Calculated properties

At the r²SCAN level, ZnAl3GeN5 (space group P1) shows a volume of the conventional unit cell (Z = 2) of 215.8 Å³.
According to r²SCAN, NbV5Ir2 (space group P-4m2) has a volume of the conventional unit cell of 112.8 Å³ and a number of formula units Z of 1.
At the r²SCAN level, Ca7Sn2GeN2 (space group Cmmm) shows a volume of the conventional unit cell (Z = 2) of 561.1 Å³.
At the r²SCAN+rVV10 level, LiCdAsO4 (space group Cmcm) shows a volume of the conventional unit cell (Z = 4) of 336.0 Å³ and a volume per atom of 12.00 Å³.
At the PBEsol level, nickel monoaluminide (NiAl) (space group Pnma) shows a volume of the conventional unit cell of 95.50 Å³ and a number of atoms in the cell of 8.
According to MACE-MPA-0 (machine-learned potential), Cd3HgSTe3 (space group R3m) has a volume of the conventional unit cell (hexagonal axes) of 650.1 Å³ and a number of formula units Z of 3.
At the r²SCAN level, Ba2HgAsSb (space group P2_1/m) shows a volume of the conventional unit cell of 371.4 Å³ and a number of atoms in the cell of 10.
According to PBEsol, zinc-blende CdTe (space group F-43m) has a volume of the conventional unit cell (8 atoms) of 273.7 Å³.
According to PBEsol, Ta3AsP2 (space group Cm) has a volume of the conventional unit cell (24 atoms) of 383.8 Å³.
According to PBEsol, LaPt (space group P6_3/mmc) has a volume of the conventional unit cell of 102.7 Å³ and a number of formula units Z of 2.
According to r²SCAN, In5AlP4Sb2 (space group P3m1) has a volume of the conventional unit cell (Z = 1) of 332.9 Å³.
According to r²SCAN+rVV10, BaCdInBi2 (space group I-4m2) has a volume of the conventional unit cell of 333.6 Å³ and a number of formula units Z of 2.
According to MACE-MPA-0 (machine-learned potential), MgNi6As4 (space group P-6m2) has a volume of the conventional unit cell of 150.0 Å³, a number of formula units Z of 1 and a volume per atom of 13.63 Å³.
According to PBEsol, α-aluminium trifluoride has a volume of the conventional unit cell (hexagonal axes, 24 atoms) of 265.9 Å³ and a volume per atom of 11.08 Å³.
According to rVV10, Li2TeIBr5 (space group Cm) has a volume of the conventional unit cell of 523.2 Å³ and a number of atoms in the cell of 18.
At the r²SCAN level, WNbAlC (space group P-6m2) shows a volume of the conventional unit cell of 110.6 Å³, a number of atoms in the cell of 8 and a volume per atom of 13.83 Å³.